DFT (r2SCAN) predicts that Pr$_{2}$HfS$_{5}$ (space group Pnma, no. 62) has a nearest-neighbour bond length d(Hf–S) of 2.55 angstrom and a nearest-neighbour bond length d(Pr–S) of 2.91 angstrom.

DFT (r2SCAN) gives MgPd4Sn5 (space group C2/m) a nearest-neighbour bond length d(Pd–Sn) of 2.74 angstrom and a nearest-neighbour bond length d(Mg–Pd) of 2.75 angstrom.

DFT (r2SCAN) predicts that Mn$_{2}$RuSe$_{4}$ (space group C2/m, no. 12) has a nearest-neighbour bond length d(Ru–Se) of 2.50 angstrom and a nearest-neighbour bond length d(Mn–Se) of 2.55 angstrom.

DFT (r2SCAN) predicts that NiRh$_{14}$Zn (space group Amm2, no. 38) has a nearest-neighbour bond length d(Ni–Rh) of 2.64 angstrom, a distance between nearest rhodium atoms of 2.65 angstrom and a nearest-neighbour bond length d(Rh–Zn) of 2.66 angstrom.

r2SCAN+rVV10 gives BiBa4PBr2 (space group P2/m, no. 10) a nearest-neighbour bond length d(Ba–P) of 3.21 angstrom, a nearest-neighbour bond length d(Ba–Bi) of 3.38 angstrom and a nearest-neighbour bond length d(Ba–Br) of 3.45 angstrom.

DFT (r2SCAN) predicts that wurtzite BeTe (space group P6$_{3}$mc, no. 186) has a nearest-neighbour bond length d(Be–Te) of 2.45 angstrom.

DFT (r2SCAN) predicts that BaMg$_{5}$Ge$_{2}$ (space group Immm, no. 71) has a nearest-neighbour bond length d(Mg–Ge) of 2.74 angstrom and a nearest-neighbour bond length d(Ba–Ge) of 3.49 angstrom.

DFT (r2SCAN) gives Y$_{5}$Sn$_{4}$ (space group P6$_{3}$/mcm, no. 193) a nearest-neighbour bond length d(Y–Sn) of 2.99 angstrom and a distance between nearest yttrium atoms of 3.30 angstrom.